First-principles data

r2SCAN shifted to the HSE06 gap gives tetragonal CuIn$_{2}$NaS$_{4}$ (I$\bar{4}$) a computed onset above band gap of 0.09 eV, an onset of direct absorption at 10 per μm of 2.91 eV, a direct absorption at 589 nm of 4.6 per μm and an efficiency of an ideal solar cell 0.5 μm thick by direct absorption of 25.3 %. r2SCAN+rVV10 shifted to the HSE06 gap predicts that rhombohedral Ba$_{10}$Cl$_{4}$FN$_{5}$ (R$\bar{3}$m) has a computed onset above band gap of 0.34 eV, an onset of direct absorption at 10 per μm of 2.97 eV, a direct absorption at 589 nm of 0.39 per μm and an efficiency of an ideal solar cell 0.5 μm thick by direct absorption of 16.4 %. r2SCAN+rVV10 shifted to the HSE06 gap gives trigonal Cs$_{2}$LaNpS$_{4}$ (P$\bar{3}$m1) a computed onset above band gap of 0.12 eV, an onset of direct absorption at 10 per μm of 2.12 eV, a direct absorption at 589 nm of 8.7 per μm and an efficiency of an ideal solar cell 0.5 μm thick by direct absorption of 27.8 %. r2SCAN+rVV10 shifted to the HSE06 gap predicts that orthorhombic Cs$_{3}$O$_{2}$Pt (Pnnm) has a computed onset above band gap of 0.11 eV, an onset of direct absorption at 10 per μm of 1.71 eV, a direct absorption at 589 nm of 0.13 per μm and an efficiency of an ideal solar cell 0.5 μm thick by direct absorption of 14.5 %. r2SCAN+rVV10 shifted to the HSE06 gap gives rhombohedral Ba$_{8}$Cl$_{4}$P$_{3}$Rh (R$\bar{3}$m) a computed onset above band gap of 0.16 eV, an onset of direct absorption at 10 per μm of 2.11 eV, a direct absorption at 589 nm of 9.4 per μm and an efficiency of an ideal solar cell 0.5 μm thick by direct absorption of 20.6 %. r2SCAN+rVV10 shifted to the HSE06 gap gives Tl2(OH)Br (P21/m) a computed onset above band gap of 0.35 eV, an onset of direct absorption at 10 per μm of 3.29 eV, a direct absorption at 589 nm of 0.00 per μm and an efficiency of an ideal solar cell 0.5 μm thick by direct absorption of 6.9 %. r2SCAN+rVV10 shifted to the HSE06 gap predicts that monoclinic C$_{10}$H$_{10}$Br$_{2}$O$_{2}$ (Cc) has a computed onset above band gap of 0.04 eV, an onset of direct absorption at 10 per μm of 3.27 eV, a direct absorption at 589 nm of 0.00 per μm and an efficiency of an ideal solar cell 0.5 μm thick by direct absorption of 8.0 %. r2SCAN+rVV10 shifted to the HSE06 gap predicts that monoclinic RbTe$_{3}$ (C2/m) has a computed onset above band gap of 0.27 eV, an onset of direct absorption at 10 per μm of 0.82 eV, a direct absorption at 589 nm of 50 per μm and an efficiency of an ideal solar cell 0.5 μm thick by direct absorption of 5.4 %. r2SCAN+U+rVV10 shifted to the HSE06 gap gives trigonal Br$_{6}$Mn$_{2}$Tl (P$\bar{3}$1m) a computed onset above band gap of 0.26 eV, an onset of direct absorption at 10 per μm of 0.86 eV, a direct absorption at 589 nm of 8.0 per μm and an efficiency of an ideal solar cell 0.5 μm thick by direct absorption of 14.9 %. r2SCAN+rVV10 shifted to the HSE06 gap gives monoclinic Br$_{6}$CsPu$_{2}$ (C2/m) a computed onset above band gap of 0.01 eV, an onset of direct absorption at 10 per μm of 0.57 eV and a direct absorption at 589 nm of 0.60 per μm. r2SCAN+rVV10 shifted to the HSE06 gap predicts that Ag6TaNbS8 (P-4m2) has a computed onset above band gap of 0.34 eV, an onset of direct absorption at 10 per μm of 3.36 eV, a direct absorption at 589 nm of 0.00 per μm and an efficiency of an ideal solar cell 0.5 μm thick by direct absorption of 5.5 %. r2SCAN shifted to the HSE06 gap gives orthorhombic BaFeN$_{3}$ (Pmc2$_{1}$) a computed onset above band gap of 0.08 eV, an onset of direct absorption at 10 per μm of 1.30 eV, a direct absorption at 589 nm of 30 per μm and an efficiency of an ideal solar cell 0.5 μm thick by direct absorption of 30.8 %. r2SCAN+U+rVV10 shifted to the HSE06 gap gives monoclinic Cl$_{6}$KMo (Cm) a computed onset above band gap of 0.31 eV, an onset of direct absorption at 10 per μm of 2.08 eV, a direct absorption at 589 nm of 11 per μm and an efficiency of an ideal solar cell 0.5 μm thick by direct absorption of 21.9 %. r2SCAN+U+rVV10 shifted to the HSE06 gap gives ZrVCl6 (P-31c) a computed onset above band gap of 0.09 eV, an onset of direct absorption at 10 per μm of 2.83 eV, a direct absorption at 589 nm of 0.00 per μm and an efficiency of an ideal solar cell 0.5 μm thick by direct absorption of 4.9 %. r2SCAN+rVV10 shifted to the HSE06 gap gives rhombohedral AcILiN (R3m) a computed onset above band gap of 0.68 eV, an onset of direct absorption at 10 per μm of 3.52 eV, a direct absorption at 589 nm of 0.00 per μm and an efficiency of an ideal solar cell 0.5 μm thick by direct absorption of 2.4 %. r2SCAN+rVV10 shifted to the HSE06 gap gives tetragonal AgCuSiTe$_{4}$Zn (I$\bar{4}$) a computed onset above band gap of 0.06 eV, an onset of direct absorption at 10 per μm of 1.83 eV, a direct absorption at 589 nm of 14 per μm and an efficiency of an ideal solar cell 0.5 μm thick by direct absorption of 28.8 %. r2SCAN+rVV10 shifted to the HSE06 gap gives rhombohedral BiKLiTl (R3m) a computed onset above band gap of 0.93 eV, an onset of direct absorption at 10 per μm of 1.24 eV, a direct absorption at 589 nm of 39 per μm and an efficiency of an ideal solar cell 0.5 μm thick by direct absorption of 2.2 %. r2SCAN+rVV10 shifted to the HSE06 gap gives TlPuBr6 (R-3) a computed onset above band gap of 0.05 eV, an onset of direct absorption at 10 per μm of 1.70 eV, a direct absorption at 589 nm of 12 per μm and an efficiency of an ideal solar cell 0.5 μm thick by direct absorption of 31.0 %. r2SCAN+rVV10 shifted to the HSE06 gap gives monoclinic PaSe$_{6}$Tl$_{3}$V$_{2}$ (C2/m) a computed onset above band gap of 0.18 eV, an onset of direct absorption at 10 per μm of 1.89 eV, a direct absorption at 589 nm of 15 per μm and an efficiency of an ideal solar cell 0.5 μm thick by direct absorption of 27.9 %. r2SCAN+rVV10 shifted to the HSE06 gap predicts that orthorhombic BeMnRb$_{2}$S$_{4}$ (Fddd) has a computed onset above band gap of 0.10 eV, an onset of direct absorption at 10 per μm of 1.86 eV and an efficiency of an ideal solar cell 0.5 μm thick by direct absorption of 28.4 %. r2SCAN+rVV10 shifted to the HSE06 gap gives monoclinic As$_{2}$Ba$_{2}$Ca (P2$_{1}$/c) a computed onset above band gap of 0.10 eV, an onset of direct absorption at 10 per μm of 2.39 eV, a direct absorption at 589 nm of 0.00 per μm and an efficiency of an ideal solar cell 0.5 μm thick by direct absorption of 18.0 %. r2SCAN shifted to the HSE06 gap + SOC gives Rb5InPb8 (R-3m) a computed onset above band gap of 0.00 eV, an onset of direct absorption at 10 per μm of 0.65 eV, a direct absorption at 589 nm of 51 per μm and an efficiency of an ideal solar cell 0.5 μm thick by direct absorption of 13.2 %. r2SCAN+rVV10 shifted to the HSE06 gap predicts that monoclinic PdS$_{4}$Sn (P2/m) has a computed onset above band gap of 0.57 eV, an onset of direct absorption at 10 per μm of 1.71 eV, a direct absorption at 589 nm of 30 per μm and an efficiency of an ideal solar cell 0.5 μm thick by direct absorption of 16.3 %. r2SCAN shifted to the HSE06 gap gives monoclinic CuNaO$_{8}$S$_{2}$ (C2/m) a computed onset above band gap of 0.11 eV, an onset of direct absorption at 10 per μm of 1.96 eV, a direct absorption at 589 nm of 19 per μm and an efficiency of an ideal solar cell 0.5 μm thick by direct absorption of 24.7 %. r2SCAN+U shifted to the HSE06 gap gives V4(P4O13)(PO4)(P2O7) (P-1) a computed onset above band gap of 0.01 eV, an onset of direct absorption at 10 per μm of 1.78 eV and an efficiency of an ideal solar cell 0.5 μm thick by direct absorption of 24.3 %. r2SCAN shifted to the HSE06 gap predicts that tetragonal FrGa$_{3}$ (I$\bar{4}$m2) has a computed onset above band gap of 0.25 eV, an onset of direct absorption at 10 per μm of 0.85 eV, a direct absorption at 589 nm of 58 per μm and an efficiency of an ideal solar cell 0.5 μm thick by direct absorption of 7.2 %. r2SCAN shifted to the HSE06 gap predicts that triclinic Hg$_{2}$IrO$_{6}$Rb$_{2}$ (P$\bar{1}$) has a computed onset above band gap of 0.05 eV, an onset of direct absorption at 10 per μm of 2.10 eV and an efficiency of an ideal solar cell 0.5 μm thick by direct absorption of 20.5 %. r2SCAN+rVV10 shifted to the HSE06 gap predicts that triclinic C$_{18}$H$_{9}$N$_{5}$ (P$\bar{1}$) has a computed onset above band gap of 0.08 eV, an onset of direct absorption at 10 per μm of 2.30 eV and a direct absorption at 589 nm of 0.00 per μm. r2SCAN shifted to the HSE06 gap predicts that tetragonal IrO$_{6}$Sr$_{2}$Zn (I4/m) has a computed onset above band gap of 0.42 eV, an onset of direct absorption at 10 per μm of 2.38 eV, a direct absorption at 589 nm of 0.72 per μm and an efficiency of an ideal solar cell 0.5 μm thick by direct absorption of 15.4 %. r2SCAN+rVV10 shifted to the HSE06 gap gives monoclinic Be$_{2}$Cs$_{2}$PbSe$_{4}$ (C2/m) a computed onset above band gap of 0.61 eV, an onset of direct absorption at 10 per μm of 3.59 eV, a direct absorption at 589 nm of 0.19 per μm and an efficiency of an ideal solar cell 0.5 μm thick by direct absorption of 11.4 %. r2SCAN+rVV10 shifted to the HSE06 gap gives rhombohedral BiCaLaTe (R3m) a computed onset above band gap of 0.74 eV, an onset of direct absorption at 10 per μm of 1.62 eV, a direct absorption at 589 nm of 27 per μm and an efficiency of an ideal solar cell 0.5 μm thick by direct absorption of 10.8 %. r2SCAN+rVV10 shifted to the HSE06 gap gives C17H14BFN2O2 (P21) a computed onset above band gap of 0.10 eV, an onset of direct absorption at 10 per μm of 2.75 eV, a direct absorption at 589 nm of 0.00 per μm and an efficiency of an ideal solar cell 0.5 μm thick by direct absorption of 7.5 %.